We ran HISS on Li2CoSnO4 [P2/m] (remark: other calculations of this phase find no net moment) and found that its magnetic moment is 3.00 μB/formula unit. When La5NiPb3 [P63/mcm] is calculated with r2SCAN, the magnetic moment is 0.75 μB/formula unit. We ran r2SCAN on Sr$_{2}$Rh$_{2}$Ga [#15] and found that its net magnetic moment is 0.00 μB/formula unit. We ran r2SCAN+rVV10 on Na$_{2}$MgTi(PO$_{4}$)$_{2}$(SO$_{4}$) [#9] and found that its magnetic moment is 0.00 μB/formula unit. We ran r2SCAN+rVV10 on Rb$_{2}$Na$_{2}$BaSb$_{2}$ [#166] and found that its magnetic moment is 0.00 μB per formula unit. When Cs$_{2}$Ag$_{2}$MnBr$_{6}$ [#166] is calculated with r2SCAN+U+rVV10, the magnetic moment is 0.00 μB per formula unit. When SrCo$_{3}$(CO$_{3}$)$_{4}$ [#146] is calculated with r2SCAN+U, the net moment is 3.0 μB per formula unit. We ran SOGGA11 on Cu$_{4}$MnTe$_{3}$Se [#8] (remark: another spin order may be lower) and found that its magnetic moment per formula unit is 3.06 μB. We ran r2SCAN+D4 on GdMnO3 [Pnma] and found that its magnetic moment is 3.0 μB/formula unit. We ran r2SCAN+U on MnCr$_{2}$O$_{7}$ [#5] and found that its magnetic moment per formula unit is 5.0 μB. When Cu6TiWS8 [F-43m] is calculated with r2SCAN+rVV10, the net moment is 0.00 μB/formula unit. We ran r2SCAN on Cs$_{2}$RbScAs$_{2}$O$_{6}$ [#164] and found that its magnetic moment is 0.00 μB/formula unit. When MnFeB$_{2}$ [#38] is calculated with PBEsol+SOC, the net magnetic moment per formula unit is 3.50 μB. When TiV$_{3}$O$_{8}$ [#71] is calculated with PBE (remark: another spin order may be lower), the total magnetic moment per formula unit is 3.00 μB. When Mg$_{3}$HgTe$_{4}$ [#215] is calculated with r2SCAN+rVV10, the total spin moment is 0.00 μB/formula unit. When Co3Ge [Fm-3m] is calculated with r2SCAN, the total spin moment per formula unit is 4.4 μB. When Cs4RbAu2Cl3 [P4/mmm] is calculated with r2SCAN+rVV10, the net moment is 0.00 μB per formula unit. We ran r2SCAN+U on Fe$_{3}$RhO$_{6}$ [#33] and found that its net magnetic moment is 0.00 μB/formula unit. We ran r2SCAN+rVV10 on Cs2SrMnI6 [Fm-3m] (remark: another spin order may be lower) and found that its total spin moment is 5.0 μB/formula unit. When TiMnCoSn [F-43m] is calculated with r2SCAN, the total magnetic moment per formula unit is 3.97 μB. We ran r2SCAN on TiPdP [#189] and found that its total spin moment is 0.62 μB per formula unit. We ran r2SCAN+rVV10 on NaCuZnTe$_{2}$ [#156] and found that its total magnetic moment per formula unit is 0.00 μB. We ran r2SCAN on RbGd$_{2}$CuS$_{4}$ [#63] and found that its total magnetic moment is 0.00 μB per formula unit. We ran r2SCAN+rVV10 on SrMg$_{2}$Sb$_{2}$ [#164] and found that its net magnetic moment is 0.00 μB per formula unit.